Simulation summary

| Formula | Space group | System | Functional | Result |
|---|---|---|---|---|
| Ca2Ge(001) [Pnma] with a LiO(10-10) [P63/mmc] overlayer | - | - | r2SCAN+rVV10 with HSE06 band edges | valence offset (film less substrate) -2.62 eV; conduction offset (film less substrate) 1.05 eV |
| PbO2 (lead dioxide) | I41/amd | +3% biaxial strain in the (100) plane, other dimensions held | r2SCAN | lowest optical phonon at the zone centre (negative if imaginary) 81.76 cm⁻¹ |
| K6CrP4 | P63mc | - | r2SCAN+rVV10 | field gradient Vzz (Cr) 0.055 ×10²¹ V/m²; field gradient's asymmetry (Cr) 0.00; quadrupole coupling size (Cr) 0.201 MHz; highest NQR line (Cr) 0.100 MHz |
| Ag2CuF4 | Cmmm | - | HSE06 | theoretical least direct gap 2.89 eV |